DFT results

Hole-type charge carriers in monazite-type calcium selenate was studied in r2SCAN+SOC (remark: The holes are so heavy that they may hop rather than move in bands, which the calculation assumes), where its highest power factor over relaxation time (300 K) equals 8.3 ×10¹⁰ W/(m K² s), its highest power factor over relaxation time (600 K) equals 11 ×10¹⁰ W/(m K² s) and its highest power factor over relaxation time (900 K) equals 11 ×10¹⁰ W/(m K² s).
Within r2SCAN+SOC, mobile electrons in V2O5 (vanadium pentoxide) (No. 63) is found to have a highest power factor over relaxation time (300 K) of 10 ×10¹⁰ W/(m K² s), a highest power factor over relaxation time (600 K) of 17 ×10¹⁰ W/(m K² s) and a highest power factor over relaxation time (900 K) of 20 ×10¹⁰ W/(m K² s).
Within HSE06+SOC, hole-type charge carriers in IrP2 (iridium diphosphide) (No. 14) is found to have a highest power factor over relaxation time (with a coefficient of at least 100 microvolt per K, 300 K) of 12 ×10¹⁰ W/(m K² s).
Within r2SCAN+SOC, mobile electrons in Ba2AlTe4 (No. 11) (remark: The undoped crystal's own electrons and holes change the coefficient by 10 μV/K or more up to 10²¹ per cm³ at 300 K, up to 10²¹ at 600 K and up to 10²¹ at 900 K, and the second set's often at heavier doping and lower temperature too. Those values, of which some even have their sign reversed, hang on the overlap, and on giving electrons and holes the same relaxation time. r2SCAN can close a real gap. HSE06 gives these bands no gap) is found to have a highest power factor over relaxation time (300 K) of 2.9 ×10¹⁰ W/(m K² s), a highest power factor over relaxation time (600 K) of 0.0011 ×10¹⁰ W/(m K² s) and a highest power factor over relaxation time (900 K) of 0.00045 ×10¹⁰ W/(m K² s).
Within r2SCAN+SOC, mobile electrons in ordered ZnTe0.5Se0.5 (No. 8) is found to have a highest power factor over relaxation time (with a coefficient of at least 100 microvolt per K, 600 K) of 3.7 ×10¹⁰ W/(m K² s) and a highest power factor over relaxation time (with a coefficient of at least 100 microvolt per K, 900 K) of 7.8 ×10¹⁰ W/(m K² s).
Within r2SCAN+SOC, hole-type charge carriers in TeO2 (tellurium dioxide) (No. 43) is found to have a highest power factor over relaxation time (300 K) of 25 ×10¹⁰ W/(m K² s), a highest power factor over relaxation time (600 K) of 43 ×10¹⁰ W/(m K² s) and a highest power factor over relaxation time (900 K) of 53 ×10¹⁰ W/(m K² s).
Hole-type charge carriers in γ-ZrNiH3 was studied in r2SCAN+SOC (remark: The undoped crystal's own electrons and holes change the coefficient by 10 μV/K or more up to 10²¹ per cm³ at 300 K, up to 10²¹ at 600 K and up to 10²¹ at 900 K, and the second set's often at heavier doping and lower temperature too. Those values hang on the overlap, and on giving electrons and holes the same relaxation time. r2SCAN can close a real gap), where its highest power factor over relaxation time (300 K) equals 0.030 ×10¹⁰ W/(m K² s), its highest power factor over relaxation time (600 K) equals 0.24 ×10¹⁰ W/(m K² s) and its highest power factor over relaxation time (900 K) equals 0.68 ×10¹⁰ W/(m K² s).
Hole-type charge carriers in Ga7BN8 (No. 8) was studied in r2SCAN+SOC, where its highest power factor over relaxation time (with a coefficient of at least 100 microvolt per K, 300 K) equals 13 ×10¹⁰ W/(m K² s).
Mobile electrons in AgIn3As2S2 (No. 115) was studied in r2SCAN+SOC (remark: The undoped crystal's own electrons and holes change the coefficient by 10 μV/K or more up to 10¹⁸ per cm³ at 600 K and up to 10¹⁹ at 900 K, and the second set's often at heavier doping and lower temperature too. Those values hang on the gap, and on giving electrons and holes the same relaxation time. r2SCAN usually makes a gap too narrow), where its highest power factor over relaxation time (300 K) equals 0.74 ×10¹⁰ W/(m K² s), its highest power factor over relaxation time (600 K) equals 2.2 ×10¹⁰ W/(m K² s) and its highest power factor over relaxation time (900 K) equals 4.5 ×10¹⁰ W/(m K² s).
Mobile electrons in SrSi2-type barium disilicide was studied in HSE06+SOC, where its highest power factor over relaxation time (300 K) equals 17 ×10¹⁰ W/(m K² s), its highest power factor over relaxation time (600 K) equals 36 ×10¹⁰ W/(m K² s) and its highest power factor over relaxation time (900 K) equals 53 ×10¹⁰ W/(m K² s).
Within r2SCAN+SOC, mobile electrons in leiteite zinc metaarsenite is found to have a highest power factor over relaxation time (300 K) of 13 ×10¹⁰ W/(m K² s), a highest power factor over relaxation time (600 K) of 29 ×10¹⁰ W/(m K² s) and a highest power factor over relaxation time (900 K) of 48 ×10¹⁰ W/(m K² s).
Within r2SCAN+SOC, hole-type charge carriers in Ba4AgAuO6 (No. 63) is found to have a highest power factor over relaxation time (300 K) of 7.9 ×10¹⁰ W/(m K² s), a highest power factor over relaxation time (600 K) of 17 ×10¹⁰ W/(m K² s) and a highest power factor over relaxation time (900 K) of 21 ×10¹⁰ W/(m K² s).
Within r2SCAN+SOC, hole-type charge carriers in Ag2CdSiTeSe3 (No. 8) (remark: The undoped crystal's own electrons and holes change the coefficient by 10 μV/K or more up to 10¹⁸ per cm³ at 600 K and up to 10¹⁹ at 900 K, and the second set's often at heavier doping and lower temperature too. Those values, of which some even have their sign reversed, hang on the gap, and on giving electrons and holes the same relaxation time. r2SCAN usually makes a gap too narrow. HSE06 gives these bands a gap of 1.20 eV) is found to have a highest power factor over relaxation time (300 K) of 19 ×10¹⁰ W/(m K² s), a highest power factor over relaxation time (600 K) of 33 ×10¹⁰ W/(m K² s) and a highest power factor over relaxation time (900 K) of 44 ×10¹⁰ W/(m K² s).
Within HSE06+SOC, mobile electrons in CaPdF4 (No. 140) is found to have a highest power factor over relaxation time (300 K) of 15 ×10¹⁰ W/(m K² s), a highest power factor over relaxation time (600 K) of 31 ×10¹⁰ W/(m K² s) and a highest power factor over relaxation time (900 K) of 36 ×10¹⁰ W/(m K² s).
Mobile electrons in Ba4SbPO (No. 107) was studied in r2SCAN+SOC (remark: The undoped crystal's own electrons and holes change the coefficient by 10 μV/K or more up to 10¹⁸ per cm³ at 900 K, and the second set's often at heavier doping and lower temperature too. Those values hang on the gap, and on giving electrons and holes the same relaxation time. r2SCAN usually makes a gap too narrow. HSE06 gives these bands a gap of 1.07 eV), where its highest power factor over relaxation time (300 K) equals 2.7 ×10¹⁰ W/(m K² s).
Within HSE06+SOC, electrons in CsPb(CO3)F (P-6m2) is found to have a highest power factor over relaxation time (300 K) of 6.2 ×10¹⁰ W/(m K² s), a highest power factor over relaxation time (600 K) of 20 ×10¹⁰ W/(m K² s) and a highest power factor over relaxation time (900 K) of 36 ×10¹⁰ W/(m K² s).
Electrons in Ba2ZnF6 (Cmce) was studied in r2SCAN+SOC, where its highest power factor over relaxation time (300 K) equals 3.2 ×10¹⁰ W/(m K² s), its highest power factor over relaxation time (600 K) equals 8.8 ×10¹⁰ W/(m K² s) and its highest power factor over relaxation time (900 K) equals 15 ×10¹⁰ W/(m K² s).
Hole-type charge carriers in K2CuTaSe4 (No. 70) was studied in r2SCAN+SOC, where its highest power factor over relaxation time (300 K) equals 11 ×10¹⁰ W/(m K² s), its highest power factor over relaxation time (600 K) equals 24 ×10¹⁰ W/(m K² s) and its highest power factor over relaxation time (900 K) equals 32 ×10¹⁰ W/(m K² s).
Hole-type charge carriers in Ba2Sb2O2Se3 (No. 12) was studied in r2SCAN+SOC (remark: The undoped crystal's own electrons and holes change the coefficient by 10 μV/K or more up to 10¹⁸ per cm³ at 900 K, and the second set's often at heavier doping and lower temperature too. Those values hang on the gap, and on giving electrons and holes the same relaxation time. r2SCAN usually makes a gap too narrow. HSE06 gives these bands a gap of 1.39 eV), where its highest power factor over relaxation time (300 K) equals 10 ×10¹⁰ W/(m K² s), its highest power factor over relaxation time (600 K) equals 30 ×10¹⁰ W/(m K² s) and its highest power factor over relaxation time (900 K) equals 48 ×10¹⁰ W/(m K² s).
Hole-type charge carriers in Ag2SnTeSe2 (No. 36) was studied in HSE06+SOC, where its highest power factor over relaxation time (300 K) equals 5.0 ×10¹⁰ W/(m K² s), its highest power factor over relaxation time (600 K) equals 15 ×10¹⁰ W/(m K² s) and its highest power factor over relaxation time (900 K) equals 28 ×10¹⁰ W/(m K² s).
Within HSE06+SOC, mobile electrons in cesium tin(IV) iodide double perovskite is found to have a highest power factor over relaxation time (300 K) of 2.0 ×10¹⁰ W/(m K² s), a highest power factor over relaxation time (600 K) of 5.5 ×10¹⁰ W/(m K² s) and a highest power factor over relaxation time (900 K) of 9.8 ×10¹⁰ W/(m K² s).
Within HSE06+SOC, mobile electrons in orthorhombic TiNiSi is found to have a highest power factor over relaxation time (300 K) of 2.9 ×10¹⁰ W/(m K² s), a highest power factor over relaxation time (600 K) of 10 ×10¹⁰ W/(m K² s) and a highest power factor over relaxation time (900 K) of 16 ×10¹⁰ W/(m K² s).
Within r2SCAN+SOC, holes in Zn8TeSe7 (F-43m) is found to have a highest power factor over relaxation time (300 K) of 6.2 ×10¹⁰ W/(m K² s), a highest power factor over relaxation time (600 K) of 19 ×10¹⁰ W/(m K² s) and a highest power factor over relaxation time (900 K) of 32 ×10¹⁰ W/(m K² s).
Holes in MgAl2O4 (Cmcm) was studied in HSE06+SOC, where its highest power factor over relaxation time (300 K) equals 22 ×10¹⁰ W/(m K² s), its highest power factor over relaxation time (600 K) equals 45 ×10¹⁰ W/(m K² s) and its highest power factor over relaxation time (900 K) equals 58 ×10¹⁰ W/(m K² s).